First-principles data

In2AuNi2Pd (#65)
functional: PBEsol+DMFT
γ_el: 10.638 mJ/(mol K²)

Cr4MnZnS8 (#216)
functional: r²SCAN
vib. entropy (50 K): 18 J/(mol K)
vib. entropy (100 K): 80 J/(mol K)
vib. entropy (200 K): 224 J/(mol K)
vib. entropy (298 K): 340 J/(mol K)
vib. entropy (600 K): 567 J/(mol K)
vib. entropy (1000 K): 742 J/(mol K)

Pt2RhIr3 (#156)
functional: PBEsol+DMFT
remark: doubtful: the result may have an error that comes from the set-up or the analysis
γ_el: 26.574 mJ/(mol K²)

Y2GeSe (I41/amd)
functional: r2SCAN+rVV10
energy above the hull (EAH): 0.0 meV atom⁻¹
cohesive energy per atom: 5.53 eV atom⁻¹
density of states at the Fermi level: 0.12 per eV per atom
unenhanced Sommerfeld coefficient γ: 1.12 mJ/(mol K²)
calculated density: 5.56 g/cm3